Within DFT-PBEsol, ZrNbSi2Sb2 (P4mm, tetragonal) (using the ZrNbSi2As2 cell parameters) is found to have a density of states within about 0.2 eV of the Fermi level of 0.233 states/eV per atom, a shear modulus (Hill average) of 135.8 GPa, a Young's modulus (Hill average) of 337.0 GPa, an elastic constant C11 of 330.1 GPa, an elastic constant C12 of 159.0 GPa and an elastic constant C13 of 150.3 GPa.

MgInSnAs (P4mm, tetragonal) was studied in DFT-PBEsol, where its density of states within about 0.2 eV of the Fermi level equals 0.452 states/eV per atom.

CaTi2Pt2 (I4/mmm, tetragonal) was studied in DFT-r2SCAN, where its density of states within about 0.2 eV of the Fermi level equals 0.572 states/eV per atom.

Within WC, MoIr2Ga (P4/mmm, tetragonal) is found to have a density of states within about 0.2 eV of the Fermi level of 0.419 states/eV per atom and a mean Fermi velocity of 5.920 10⁵ m/s.

Within DFT-PBEsol, Mg2ZrRu4Ge (P4/mmm, tetragonal) is found to have a density of states within about 0.2 eV of the Fermi level of 0.956 states/eV per atom, a shear modulus (Hill average) of 77.78 GPa, a Young's modulus (Hill average) of 203.9 GPa, an elastic constant C11 of 284.0 GPa, an elastic constant C12 of 109.2 GPa and an elastic constant C13 of 141.9 GPa.

Within DFT-r2SCAN, BaCa (Cmmm, orthorhombic) (using the BaSr cell parameters) is found to have a density of states within about 0.2 eV of the Fermi level of 1.434 states/eV per atom, a mean Fermi velocity of 2.530 10⁵ m/s, a Drude plasma energy (mean over directions) of 2.234 eV and a resistivity times mean free path, ρλ (mean over directions) of 32.74 10⁻¹⁶ Ω m².

Within DFT-PBEsol, a (101) surface slab of Fe8N (thickness: approx. 8 Å) is found to have a density of states within about 0.2 eV of the Fermi level of 0.915 states/eV per atom, a spin polarisation near the Fermi level of -23.86 % and a largest spin moment on one atom of 2.865 μB.

SrGa3Al4 (P4/mmm, tetragonal) was studied in N12, where its density of states within about 0.2 eV of the Fermi level equals 0.238 states/eV per atom.

Within DFT-PBEsol, a (11-20)-oriented Sc2SnN surface (P6_3/mmc, hexagonal) (4.9 Å slab) is found to have a density of states within about 0.2 eV of the Fermi level of 1.009 states/eV per atom.

Within MS2, Cd2SeTe (Amm2, orthorhombic) is found to have a density of states within about 0.2 eV of the Fermi level of 0.201 states/eV per atom and a mean Fermi velocity of 4.793 10⁵ m/s.

Within MS0, La2OsRhSi4 (Amm2, orthorhombic) is found to have a density of states within about 0.2 eV of the Fermi level of 0.396 states/eV per atom.

Ga2Sb2SeSTe4 (P2/m, monoclinic) was studied in HSE06+D3(BJ) (remark: doubtful), where its density of states within about 0.2 eV of the Fermi level equals 0.308 states/eV per atom.